Calculated properties

Task: estimate the r2SCAN+rVV10 result for Pd<sub>2</sub>SnO<sub>6</sub> (C2/m).
Answer: Pugh ratio (K/G) 1.61, speed of longitudinal sound waves 4.88 km/s, sound velocity v<sub>T</sub> (shear mode) 2.84 km/s, average elastic wave velocity v<sub>m</sub> 3.15 km/s, Debye temperature θ<sub>D</sub> 413 K and minimum lattice thermal conductivity 1.1 W m⁻¹ K⁻¹

Task: estimate the OFR2 result for GaAlSSe<sub>2</sub> (Cc).
Answer: hole effective mass (harmonic mean over directions) 0.563 m_e

Task: estimate the r2SCAN+U+rVV10 result for Mn(AsF<sub>6</sub>)<sub>2</sub> (P-1).
Answer: per-atom electron population of the occupied F(2p) states 5.5 and occupied F 2p band centre relative to the VBM -3.61 eV

Task: estimate the r²SCAN result for TiMoC (Pmn21).
Answer: crystallographic density D<sub>x</sub> 6.908 g/cm^3, mean distance to the closest neighbouring atom 2.099 Å, cell parameter a 2.975 Å, length of lattice vector b 5.302 Å, cell parameter along the c axis 4.749 Å and ⟨d⟩ from the Mo site to its 3 NNs 2.119 Å

Q: What does r²SCAN give for CaLa2Cu2Pb2As4 (P-3m1)?
A: The shear modulus G is 23 GPa and the Young's modulus is 59 GPa.

Q: What does HSE give for ZnSiSb2 (I-42d) (+0.5% biaxial strain in the (100) plane)?
A: The computed bandgap energy is 1.17 eV.

Task: estimate the r²SCAN result for BaCuIrO6 (C2).
Answer: paramagnetic Curie temperature θ<sub>p</sub> -22 K

Task: estimate the r²SCAN result for Y2Ge3N4 (Imm2).
Answer: magnetic moment 0.00 μB/atom

Q: What does r2SCAN+rVV10 give for tellurium dioxide (110) (P4<sub>1</sub>2<sub>1</sub>2) with a chromium aluminum carbide (0001) (P6<sub>3</sub>/mmc) overlayer, coincidence cell 2?
A: The shortest nearest-neighbor distance across the interface is 1.78 Å and the potential step due to the interface dipole is 0.655 eV.

Q: What does HSE06+BSE give for CaSnAs<sub>2</sub>O<sub>8</sub> (C2/m) (keeping the CaSnP<sub>2</sub>O<sub>8</sub> lattice)?
A: The exciton binding energy (lowest direct state) is 0.715 eV, the lowest dipole-allowed exciton energy is 4.103 eV and the real part of the complex refractive index at 589 nm with excitonic effects is 1.818.

Q: What does r²SCAN give for TaV<sub>4</sub>W<sub>3</sub> (Pmmm)?
A: The V/N is 14.7 A^3/atom.

Task: estimate the r²SCAN result for La<sub>3</sub>Ru<sub>2</sub>Cu<sub>2</sub>Ge<sub>4</sub> (Immm).
Answer: ⟨q<sub>Bader</sub>⟩(La) 1.54 e, ⟨q<sub>Bader</sub>⟩(Ru) -0.63 e, ⟨q<sub>Bader</sub>⟩(Cu) -0.49 e and ⟨q<sub>Bader</sub>⟩(Ge) -0.60 e

Q: What does r²SCAN give for Zr<sub>3</sub>Au<sub>2</sub>Zn<sub>4</sub> (C2/m)?
A: The worst-axis ρ<sub>0λ</sub> is 20.8 ×10⁻¹⁶ Ω m² and the transport spin polarization is 5 %.

Task: estimate the r2SCAN + spin-orbit coupling result for C<sub>14</sub>H<sub>6</sub>N<sub>2</sub>O<sub>4</sub> (P-1).
Answer: energy separation of the spin-split valence bands 0.00 meV, α (VB spin splitting) 0.00 eV Å, spin-orbit-induced spin splitting in the conduction band 0.00 meV and CB spin-splitting coefficient α 0.00 eV Å

Task: estimate the r2SCAN+U result for Sr<sub>2</sub>Mn<sub>2</sub>O<sub>5</sub> (Cmmm).
Answer: minimum manganese–oxygen bond distance d<sub>min</sub> 1.82 Å and minimum strontium–oxygen bond distance d<sub>min</sub> 2.66 Å

Task: estimate the r²SCAN result for MgMn<sub>2</sub> (P6<sub>3</sub>/mmc).
Answer: magnetic moment 0.00 μB/atom

Q: What does GGA-PBEsol give for InZrAg (P6<sub>3</sub>/mmc)?
A: The computed bandgap energy is 0.00 eV.

Task: estimate the r2SCAN+rVV10 result for InSnTe<sub>2</sub> (P4/mmm).
Answer: computed bandgap energy 0.00 eV

Task: estimate the r2SCAN+U result for Ba<sub>3</sub>FeGe<sub>5</sub>O<sub>14</sub> (C2).
Answer: distance to the convex hull 11 meV atom⁻¹ and crystallographic density D<sub>x</sub> 5.21 g/cm^3

Task: estimate the r2SCAN+rVV10 with HSE06 band edges result for the copper(111)/SnO2-terminated cubic perovskite-structured barium stannate (001) interface.
Answer: Φ<sub>Bn</sub> 0.08 eV

Q: What does r²SCAN give for MgZn<sub>2</sub>IrO<sub>6</sub> (R3)?
A: The shear modulus G is 71.1 GPa, the Young's modulus is 187 GPa, the Poisson's ratio is 0.32, the crystallographic density D<sub>x</sub> is 7.02 g/cm^3, the bulk modulus (K) is 167 GPa and the universal anisotropy index A^U is 0.05.

Task: estimate the GGA-PBEsol result for MoV<sub>2</sub>C<sub>2</sub> (R-3m).
Answer: enthalpy of formation -0.34 eV/atom

Task: estimate the r2SCAN+rVV10 result for MnTeSe<sub>4</sub> (C2/m) (600 K).
Answer: upper cut-off frequency enclosing 50% of the integrated spectral thermal conductivity κ(ω) for 100 nm grains 54 cm-1 and upper cut-off frequency enclosing 90% of the integrated spectral thermal conductivity κ(ω) for 100 nm grains 121 cm-1

Q: What does r2SCAN+rVV10 give for CaSb<sub>2</sub>Te<sub>4</sub> (R-3m) (300 K)?
A: The force from third-order IFCs as % of that from second-order IFCs at classical thermal displacements is 22, the 4ph percentage of the scattering rate of heat-carrying modes is 10 and the coherence contribution to lattice thermal conductivity in percent is 6.

Q: What does DD-RSH-CAM give for Ti<sub>Al</sub> in Y<sub>3</sub>Al<sub>5</sub>O<sub>12</sub> garnet (16a site at (0, 0, 0))?
A: The zero-phonon line (ZPL) for hole capture at q = 0 is 4.87 eV, the Franck–Condon shift for hole capture at charge 0 is 1.30 eV, the ⟨ħω⟩ (h⁺ capture, initial q = 0) is 82 meV, the lower bound on the Huang–Rhys factor S for hole capture in charge state 0 is 15.9, the classical barrier ΔE<sub>b</sub> for non-radiative hole capture in the 0 charge state is 2.45 eV and the photoluminescence peak energy for radiative recombination of a valence-band hole with the defect in charge state 0 is 3.57 eV.

Task: estimate the r2SCAN+rVV10 result for LaIn<sub>3</sub> (Pm-3m).
Answer: B<sub>0</sub> 58 GPa

Task: estimate the r²SCAN result for the (1 1 0) surface of Ba<sub>2</sub>SnF<sub>8</sub> (C2/m) (terminated by F over Ba).
Answer: energy of occupied surface states above the valence band maximum 0.40 eV and half the trace of the surface stress tensor (tensile positive) 1.0 N/m

Task: estimate the GGA-PBEsol result for ordered MoAs<sub>0.5</sub>P<sub>0.5</sub> (Pmm2).
Answer: average DOS within approximately ±0.4 eV of the Fermi level 0.437 states/eV per atom

Task: estimate the WC result for Co2AuCu2In (P3m1).
Answer: average DOS within approximately ±0.2 eV of the Fermi level 1.002 states/eV per atom, near-E<sub>F</sub> spin polarization -61.14 % and highest spin moment of any atom 1.178 Bohr magnetons

Q: What does r2SCAN+rVV10 with HSE06 band edges give for V<sub>Si</sub> in La<sub>3</sub>CuSiSe<sub>7</sub> (P6<sub>3</sub>) (under the most favorable growth conditions for the defect) (remark: further charges may be stable)?
A: The defect formation energy of the 0 charge state for E<sub>F</sub> at the valence band edge is 2.37 eV, the defect formation energy of the -2 charge state for E<sub>F</sub> at the valence band edge is 4.46 eV and the defect formation energy of the -4 charge state for E<sub>F</sub> at the valence band edge is 7.45 eV.

Task: estimate the r2SCAN shifted to the HSE06 gap + spin-orbit coupling result for KBi (P2<sub>1</sub>/c).
Answer: static refractive index n(0) 3.58, high-frequency dielectric constant ε<sub>∞</sub> 12.8, RI at 589 nm 2.65, long-wavelength refractive-index anisotropy 0.927, Δn at 589 nm 0.946 and direct absorption onset at α = 1 μm⁻¹ 0.67 eV

Q: What does r2SCAN+rVV10 give for hafnium oxide (001) (P4<sub>2</sub>/nmc) with a Ta<sub>2</sub>Ni(110) (I4/mcm) overlayer (remark: this method failed a lab check: work of separation)?
A: The work of separation W<sub>sep</sub> is 2.99 J/m2.